DFT results

[r²SCAN] HfZrFe2 [P4/mmm]: cell volume (4 atoms) = 63.04 Å³
[LAK] ZrNbN2 [P4/mmm] (remark: doubtful: the pseudopotential, basis or grid may have caused an error): unit cell volume (Z = 1) = 47.42 Å³
[PBEsol] Ca2LaYCu2Se6 [Pm]: cell volume = 289.4 Å³, number of atoms in the cell = 12
[MACE-MPA-0 (machine-learned potential)] Pb2AlTaO6 [Fm-3m]: unit-cell volume = 501.7 Å³, number of atoms in the cell = 40, volume per atom = 12.54 Å³
[PET-MAD-S 1.6 (machine-learned potential)] HfV2Mo3 [Cmmm]: conventional cell volume (12 atoms) = 189.4 Å³
[PBE] Sr2MnO4 [I4/mmm]: volume of the unit cell = 183.4 Å³, number of formula units Z = 2
[r²SCAN] Sn2PI [R-3m]: volume of the unit cell (hexagonal axes, 12 atoms) = 354.0 Å³
[BLYP] Lu2FeGa8 [P4/mmm]: volume of the conventional unit cell = 208.1 Å³, number of formula units Z = 1, volume per atom = 18.92 Å³
[PBE+D3(BJ)] HfSSe [P3m1]: unit cell volume (3 atoms) = 68.59 Å³
[PBE] B2NAs [P-4m2]: conventional cell volume (4 atoms) = 38.69 Å³, volume per atom = 9.674 Å³
[r²SCAN] YRhPtSi2 [P4/nmm]: unit cell volume = 167.8 Å³, number of formula units Z = 2, volume per atom = 16.78 Å³
[PBEsol] Ti3Mo [Imma]: volume of the unit cell = 254.1 Å³, number of formula units Z = 4
[rVV10] ordered Zr0.75Ti0.25SSe [Cm]: cell volume V (24 atoms) = 576.4 Å³
[AM05] MgCd3O4 [P3m1]: cell volume V = 122.8 Å³, number of formula units Z = 1, volume per atom = 15.34 Å³
[PBEsol] Sn2Ge3Se3Te2 [R-3m]: volume of the conventional unit cell (hexagonal axes) = 752.5 Å³, number of formula units Z = 3, volume per atom = 25.08 Å³
[HSE06] rock-salt CdO: volume of the unit cell = 104.2 Å³, number of atoms in the cell = 8, volume per atom = 13.03 Å³
[OFR2] Y2Pt3Si [R-3m]: cell volume V (hexagonal axes) = 318.9 Å³, number of formula units Z = 3
[SevenNet-l3i5 (machine-learned potential)] Au2CuSn [P4mm]: volume of the conventional unit cell = 74.76 Å³, number of atoms in the cell = 4, volume per atom = 18.69 Å³
[revTPSS] orthorhombic Mo2C: volume of the unit cell (12 atoms) = 147.5 Å³, volume per atom = 12.29 Å³
[r²SCAN] Ni5ZnSe [P4/mmm]: volume of the conventional unit cell = 84.07 Å³, number of atoms in the cell = 7
[HSE06] MnIr7 [Fm-3m] (remark: not the ground state; doubtful): unit cell volume (32 atoms) = 450.4 Å³
[r2SCAN+rVV10] HfTe2 [P-3m1]: volume of the conventional unit cell (3 atoms) = 92.76 Å³
[r²SCAN] Rb6Cd8O11 [C2/c]: unit cell volume = 1962 Å³, number of atoms in the cell = 100
[PBEsol] AlBN2 [P-4m2]: volume of the conventional unit cell = 64.21 Å³, number of formula units Z = 2, volume per atom = 8.026 Å³